According to SevenNet-0+D3(BJ) (machine-learned potential), SrGeSn2O6 [Imm2, #44] has a minimum optical phonon frequency ω_min at the Γ point (imaginary modes negative) of 63.42 cm-1. At the r²SCAN level, Mo2ScN3 [R32, #155] shows a compression modulus of 315 GPa. At the r²SCAN level, EuBa [P4/nmm, #129] shows a worst-axis ρ0λ of 480 ×10⁻¹⁶ Ω m². At the vdW-DF3-opt1 level, ZrTeHBr [R3m, #160] shows an E_form of -1.15 eV per atom. At the r2SCAN+rVV10 level, Ni2Si(001) on top of NiSb(10-11) shows a work of separation W_sep of 2.86 J/m2, a shortest distance across the interface of 2.15 Å and a contact potential of 0.0816 eV. At the r²SCAN level, Ga4GeSb2Se [I-42m] shows a V/N of 26.3 A^3/atom. At the r²SCAN level, ScBa3O [Pm-3m, #221] shows a mass density of 4.484 g/cm³, a nearest-neighbor distance averaged over all atoms of 3.029 Å, a lattice constant a of 5.595 Å and a ⟨dNN⟩ (Sc site, 12-fold coordination) of 3.956 Å. According to a dielectric-dependent hybrid + SOC, a Pb0.5Ba0.5HfO3/LaScO3 heterostructure on a (001) Pb0.5Ba0.5HfO3 substrate (remark: this method failed a lab check: barrier for electrons) has a barrier height for electrons going from Pb0.5Ba0.5HfO3 to LaScO3 of 1.217 eV. At the r²SCAN level, V2Ba5O4S8 [Cmce, #64] shows a V/N of 24.2 A^3/atom. At the r²SCAN level, HgMgSi2P4 [I-4, #82] (remark: without LO-TO splitting) shows an ω_max(Γ) of 479 cm-1. At the r²SCAN level, GaSrF6 [Fm-3m, #225] shows a real permittivity ε′ at 633 nm of 1.5 and an imaginary part of the dielectric function at 633 nm of 0.01. At the HSE06 + SOC level, free carriers (electrons) in PtCaP [Pmc2_1, #26] shows a Seebeck coefficient at 900 K and a carrier concentration of 1e+18 cm⁻³ of -28 μV K⁻¹, a Seebeck coefficient at 900 K and a carrier concentration of 1e+19 cm⁻³ of -37 μV K⁻¹, a Seebeck coefficient at 900 K and a carrier concentration of 1e+20 cm⁻³ of -105 μV K⁻¹ and a Seebeck coefficient at 900 K and a carrier concentration of 1e+21 cm⁻³ of -89 μV K⁻¹.